At the LDA level, L10 IrNb (+2% [001] uniaxial strain) (remark: doubtful) shows a total energy per atom referenced to zero strain of 6.256 meV atom⁻¹. According to PBEsol, AlRu (I4<sub>1</sub>/amd) (same cell size and shape as RuPt) has a density of states within about 0.2 eV of the Fermi energy of 1.132 states/eV per atom, an average Fermi velocity of 2.876 10⁵ m/s, a Drude plasma energy ħω_p averaged over directions of 4.343 eV, an unscreened plasma energy in the basal plane of 4.425 eV, a Drude ħω_p (c-axis component) of 4.175 eV and a directionally averaged resistivity–mean free path product of 8.743 10⁻¹⁶ Ω m². According to r2SCAN with HSE06 band edges, an Al-on-Ti substitution in TiGa<sub>4</sub>O<sub>8</sub> (C2/m) (remark: further charges may be stable) has a zero-phonon line for electron capture in charge state 0 of 2.89 eV, a Franck–Condon shift for electron capture at charge 0 of 1.16 eV, a ⟨ħω⟩ (e⁻ capture, initial q = 0) of 59 meV, a lower limit of the Huang-Rhys parameter for electron capture at q = 0 of 19.7, a classical electron capture barrier for charge state 0 of 0.65 eV and a peak photon energy emitted if electron capture by the 0 charge state is radiative of 1.73 eV. At the r2SCAN level, Y6PaO12 (R-3) shows a magnetic moment per atom of 0.05 Bohr magnetons per atom. At the r2SCAN level, Ti<sub>6</sub>Ge<sub>2</sub>Sb (P-62m) shows a N_3d(E<sub>F</sub>) of Ti in states/(eV·Ti atom) of 0.60, a N_4s(E<sub>F</sub>) of Ge in states/(eV·Ge atom) of 0.004, a N_4p(E<sub>F</sub>) of Ge in states/(eV·Ge atom) of 0.085, a N_5s(E<sub>F</sub>) of Sb in states/(eV·Sb atom) of 0.009 and a N_5p(E<sub>F</sub>) of Sb in states/(eV·Sb atom) of 0.016. At the MEAM (force field) level, Co<sub>3</sub>Cr (I4/mmm) (biaxial ε<sub>∥</sub> = -0.5%, (001) plane) shows a total energy per atom referenced to zero strain of 0.381 meV atom⁻¹ and an average of the two in-plane principal stresses (tension taken as positive) of -1.102 GPa. According to r2SCAN+U, SrCaMnF6 (P312) has a mean Bader atomic volume of strontium of 17.1 Å3, a mean Bader atomic volume of calcium of 12.2 Å3, a mean Bader atomic volume of manganese of 10.2 Å3 and a mean Bader atomic volume of fluorine of 16.7 Å3. According to r2SCAN, full-Heusler AuBa<sub>2</sub>Sb has a bulk elastic modulus of 35 GPa. At the r2SCAN+rVV10 level, the rutile RuO<sub>2</sub> (100)/hexagonal CaP (10-10) interface shows a minimum distance across the interface d<sub>min</sub> of 1.64 angstrom and an interface dipole barrier of 2.62 eV. At the r2SCAN level, GaV<sub>3</sub>C (Pnma) (partner: Cu(001)) shows a r2SCAN work of adhesion to Cu(001) of 3.01 J/m². According to r2SCAN+rVV10, BiGa<sub>2</sub>Te (I4<sub>1</sub>/amd) has a magnetic moment per atom of 0.00 Bohr magnetons per atom. At the r2SCAN level, the 99Ru Mössbauer spectrum of AlRuY (Pnma) shows an isomer shift (IS) at the Ru site relative to Ru metal of 0.02 mm/s, a nuclear quadrupole coupling constant of ruthenium of -0.42 mm/s, a ruthenium electric field gradient (V<sub>zz</sub>) of -5.40 ×10²¹ V/m² and an EFG asymmetry (Ru) of 0.38.